DFT results

compound & symmetry & system & functional & result \\
\hline
tetragonal Y$_4$Ru$_3$Pd & P4/mmm & - & DFT (r2SCAN) & λ$_{dip}$ (reflectance) 390 nm; reflectivity at the dip 38 % \\
rhombohedral La$_2$MgNiO$_6$ & R$\bar{3}$ & magnesium on the lanthanum site, at the allowed chemical potentials that minimize its formation energy & r²SCAN with HSE06 band edges & defect formation energy with E$_F$ halfway between the VBM and CBM 2.67 eV \\